Simulation summary

We ran DFT-r2SCAN on Y6Ag5In (space group Cmmm) and found that its permittivity at 633 nm (ε1) is -2.1 and its permittivity at 633 nm (ε2) is 9.7.

When CB electrons in sodium octahydrotriborate (space group #31) is calculated with r2SCAN+SOC, the highest power factor over relaxation time (300 K) is 9.6 ×10¹⁰ W/(m K² s), the highest power factor over relaxation time (600 K) is 22 ×10¹⁰ W/(m K² s) and the highest power factor over relaxation time (900 K) is 35 ×10¹⁰ W/(m K² s).

When CB electrons in K2SnAs2S6 (space group #147) is calculated with r2SCAN+SOC, the Seebeck coefficient at 600 K (doping 1e+18 per cm³) is -516 μV/K, the Seebeck coefficient at 600 K (doping 1e+19 per cm³) is -320 μV/K, the Seebeck coefficient at 600 K (doping 1e+20 per cm³) is -145 μV/K and the Seebeck coefficient at 600 K (doping 1e+21 per cm³) is -36 μV/K.

We ran PBEsol, with the gap widened to HSE06's on chalcopyrite AgAlSe2 (space group I-42d) and found that its electronic permittivity with the gap widened to HSE06's is 5.9 and its static permittivity with the gap widened to HSE06's is 8.4.

We ran r2SCAN+U+rVV10 on Ni(SO4)2 (space group #12) and found that its electron density of states mass is 6.1 m_e, its effective density of conduction states at 300 K is 3.7e+20 per cm³, its distance to the next conduction band of its spin is 0.57 eV, its distance to the conduction bottom of the other spin is 1.51 eV, its hole mass is 8.4 m_e and its hole density of states mass is 8.9 m_e.

We ran DFT-r2SCAN on PrCoGe2 (space group #63) and found that its electrons per atom (filled shells, Ge 4p) is 2.8 and its band centre from the Fermi level (filled shells, Ge 4p) is -3.07 eV.

We ran DFT-PBEsol on Na2InAsI6 (space group #146) and found that its elastic Debye temperature is 115.6 K.

When LaC (space group #12) is calculated with DFT-r2SCAN, the interband ε2 (0.5 eV) is 43, the interband ε2 (0.75 eV) is 38, the interband ε2 (1 eV) is 28, the interband ε2 (1.25 eV) is 24, the interband ε2 (1.5 eV) is 17 and the interband ε2 (2 eV) is 10.

We ran DFT-r2SCAN on Ba5Ag4Zn (space group #123) and found that its field gradient Vzz (Zn) is 0.79 ×10²¹ V/m², its field gradient's asymmetry (Zn) is 0.00, its quadrupole coupling size (Zn) is 2.33 MHz and its highest NQR line (Zn) is 0.698 MHz.

When Cu(BF4)F (space group #85) is calculated with DFT-r2SCAN, the volume is 10.8 Å³ per atom.

When C9H6O2 (space group P-1) is calculated with r2SCAN+rVV10, the electron mass (at 8° from [1−11]) is 2.7 m_e, the electron mass (at 12° from a) is 4.4 m_e and the electron mass (at 22° from the normal to the ac plane) is 12 m_e.

When K2LiBP2 (space group #12) is calculated with DFT-PBEsol, the formation energy is -0.41 eV per atom.

We ran r2SCAN and r2SCAN+rVV10 on AgI (space group F-43m) and found that its largest Pockels coefficient is 4.88 pm/V, its largest n3r is 49.9 pm/V, its largest n3r over the permittivity along the field is 7.86 pm/V and its refractive index is 2.171. Experiment gives it a refractive index of 2.22 (sphalerite, at 589 nm).

We ran SevenNet-l3i5 (machine-learned potential) on Hf3TiZn4 (space group Im-3m) and found that its volume is 17.5 Å³ per atom.

When Hf6AgAs2 (space group #189) is calculated with DFT-r2SCAN, the reflectance (450 nm) is 49 %, the reflectance (550 nm) is 54 %, the reflectance (633 nm) is 55 % and the reflectance (650 nm) is 55 %.

We ran r2SCAN+U+rVV10 on MgMoF6 (space group #12) and found that its largest spin moment within a sphere is 1.10 μB.

We ran DFT-r2SCAN on Mg2PtSi (space group #194) and found that its formation energy is -0.66 eV per atom.

We ran r2SCAN+rVV10 with HSE06 band edges on the B3 BeTe(110)/tetragonal InGaP2(100) [zincblende (110)] interface, fit 3 (remark: this method missed its lab check) and found that its valence offset (film less substrate) is -0.01 eV and its conduction offset (film less substrate) is 0.60 eV.

We ran DFT-r2SCAN on La4Cu2Sn5 (space group #12) and found that its mean interband ε2 from 800 to 2500 nm is 32.

When NbCoNiGa (space group F-43m) is calculated with DFT-r2SCAN, the plasma frequency is 1.40 eV, the rms Fermi velocity is 1.40 ×10⁵ m/s and the resistivity times mean free path is 44.8 ×10⁻¹⁶ Ω m².

We ran DFT-r2SCAN on Mg2ZnF6 (space group #164) and found that its electron density of states mass is 0.55 m_e, its effective density of conduction states at 300 K is 1e+19 per cm³, its distance to the next conduction band is 1.95 eV, its hole density of states mass is 36 m_e, its effective density of valence states at 300 K is 5.5e+21 per cm³ and its distance to the next valence band is 0.00 eV.

We ran r2SCAN+rVV10 on C9H13CuIN9S3 (space group #2) and found that its elastic constant (C11) is 21.2 GPa, its elastic constant (C12) is 10.2 GPa, its elastic constant (C13) is 9.2 GPa, its elastic constant (C22) is 17.7 GPa, its elastic constant (C23) is 9.7 GPa and its elastic constant (C33) is 16.4 GPa.

When FeNi6Rh (space group #187) is calculated with r2SCAN+SOC, the spin magnetisation is 1.15 T.

When In3SnO6 (space group #148) is calculated with DFT-r2SCAN, the contrast of the reflectance between polarisations at 633 nm is 2 points, the mean ε2 of the transitions between bands from 800 to 2500 nm is 0.1, the mean absorption of a small sphere in water from 700 to 1350 nm is 41.6 μm² per μm³ and the mean absorption of a small sphere in water from 400 to 700 nm is 2.0 μm² per μm³.